Computed values

Compound & Space group & Method & Result \\
\hline
Ra$_2$Si & #62 & r2SCAN, harmonic, at constant volume & harmonic heat capacity C$_V$ at 298 K (r2SCAN) 73.2 J/(mol K) \\
SrY$_7$ & #225 & r²SCAN & distance to the convex hull 155 meV atom⁻¹; E$_{coh}$ 3.68 eV atom⁻¹; N(E$_F$) 0.87 per eV per atom; γ$_{bare}$ 16.32 mJ/(mol K²); density ρ 4.12 g/cm3 \\